[r2SCAN+rVV10] CrI2 (I4_1/amd, tetragonal): unit cell volume = 791.8 Å³, number of formula units Z = 8, volume per atom = 32.99 Å³
[DFT-HSE06] Rh4As4TeSe3 (R3): unit cell volume (hexagonal axes) = 646.1 Å³, number of formula units Z = 3, volume per atom = 17.95 Å³
[DFT-r2SCAN] RaSr3Zr4O12 (Amm2, orthorhombic): conventional cell volume = 571.6 Å³, number of formula units Z = 2
[DFT-r2SCAN] AgBr (Cmcm): unit-cell volume (Z = 4) = 185.8 Å³
[DFT-r2SCAN] CoPt6In (P4/mmm) (remark: not the ground state): conventional cell volume (8 atoms) = 123.2 Å³
[DFT-r2SCAN] Cu3Se2 (P-42_1m, tetragonal): unit cell volume (Z = 2) = 173.4 Å³
[OFR2] Ni3IrAs3Se5 (P1, triclinic): unit cell volume = 202.0 Å³, number of atoms in the cell = 12
[DFT-r2SCAN] Mg2Au5 (C2/c): conventional cell volume (Z = 4) = 488.3 Å³
[HSE12] AuAg (Pmma): cell volume V (4 atoms) = 70.38 Å³
[rev-vdW-DF2] GeGaSbSe (P3m1, trigonal): unit cell volume (Z = 1) = 109.0 Å³, volume per atom = 27.25 Å³
[DFT (LDA)] Bi2Sb2S3Te3 (R-3m): cell volume V (hexagonal axes, 30 atoms) = 824.2 Å³
[DFT-r2SCAN] Sm4EuNi3C (Pmmn): volume of the conventional unit cell = 1629 Å³, number of atoms in the cell = 72
[optB88-vdW] Sn2HfGeN4 (Cm): volume of the unit cell (16 atoms) = 256.7 Å³, volume per atom = 16.04 Å³
[r2SCAN+U+rVV10] Ni5Mo9O32 (P2, monoclinic): volume of the conventional unit cell (Z = 1) = 510.1 Å³
[r2SCAN+rVV10] Fr2H2Se (C2/c): conventional cell volume = 612.0 Å³, number of atoms in the cell = 20
[DFT-r2SCAN] MnP-type NiSi (Pnma, orthorhombic): unit cell volume (Z = 4) = 95.12 Å³